At the PET-OMat-S+D3(BJ) (machine-learned potential) level, CsKSe [No. 216] shows a cell volume V of 523.1 Å³ and a number of formula units Z of 4. At the DFT (r2SCAN) level, CaLaAgAl [No. 216] shows a cell volume V (Z = 4) of 430.2 Å³. At the rSCAN level, β-Si₃N₄ shows a cell volume V of 144.9 Å³ and a number of atoms in the cell of 14. At the hybrid DFT (HSE06) level, Cu₂NiSiO₄ [No. 10] shows a cell volume V (8 atoms) of 80.58 Å³. According to MACE-MPA-0 (machine-learned potential), Ti₆Mo₇ [No. 166] has a cell volume V (hexagonal axes) of 657.0 Å³, a number of atoms in the cell of 39 and a volume per atom of 16.85 Å³. At the r²SCAN+rVV10 level, rock-salt TiC shows a cell volume V of 80.91 Å³ and a number of atoms in the cell of 8. At the HSE12s level, AuCu3-type PuAl₃ (remark: not the ground state) shows a cell volume V (4 atoms) of 77.01 Å³. At the r²SCAN+rVV10 level, PdSnSe [No. 198] shows a cell volume V of 250.2 Å³ and a number of formula units Z of 4. At the DFT (r2SCAN) level, IrO2 [P42/mnm] shows a cell volume V of 63.67 Å³ and a number of atoms in the cell of 6. At the DFT (r2SCAN) level, PtBe₃Al₂ [No. 160] shows a cell volume V (hexagonal axes) of 204.7 Å³ and a number of formula units Z of 3. According to DFT-PBE, cubic BaZrO3 [Pm-3m] has a cell volume V of 76.01 Å³, a number of atoms in the cell of 5 and a volume per atom of 15.20 Å³. At the DFT-PBEsol level, In₂Al₃P₅ [No. 160] shows a cell volume V (hexagonal axes, 30 atoms) of 669.8 Å³. According to hybrid DFT (HSE06), Au3Cu [Pm-3m] has a cell volume V of 65.18 Å³ and a number of atoms in the cell of 4. According to PET-OMAD-S (machine-learned potential), AuCuBr6 [R-3] has a cell volume V (hexagonal axes, 24 atoms) of 625.9 Å³. According to r²SCAN+rVV10, monoclinic SF₆ has a cell volume V (Z = 6) of 492.7 Å³. At the DFT (r2SCAN) level, NiAsS [P213] shows a cell volume V (12 atoms) of 182.9 Å³. According to PBE+D3(BJ), Sb₂SSeTe [No. 160] has a cell volume V (hexagonal axes) of 404.2 Å³ and a number of atoms in the cell of 15. At the PET-OMAD-S (machine-learned potential) level, Mg₄Te₇O [No. 146] shows a cell volume V (hexagonal axes, Z = 3) of 935.1 Å³ and a volume per atom of 25.98 Å³. At the DFT-PBE level, TaMo [P4/nmm] shows a cell volume V (4 atoms) of 67.63 Å³ and a volume per atom of 16.91 Å³. According to hybrid DFT (HSE06), β-MgMoO₄ has a cell volume V (48 atoms) of 645.6 Å³ and a volume per atom of 13.45 Å³. According to r²SCAN+D3(BJ)-ATM+SOC, Sc2CSe [P63/mmc] has a cell volume V (8 atoms) of 129.5 Å³ and a volume per atom of 16.19 Å³. According to MACE-MPA-0 (machine-learned potential), Sb2O3 [Pccn] has a cell volume V (20 atoms) of 376.7 Å³. According to Hartree-Fock, sodalite-type Mg₄P₆N₁₂S has a cell volume V of 565.2 Å³ and a number of formula units Z of 2. At the DFT-PBEsol level, Hf2PtNiSi2 [R3m] shows a cell volume V (hexagonal axes, Z = 3) of 307.2 Å³ and a volume per atom of 17.07 Å³.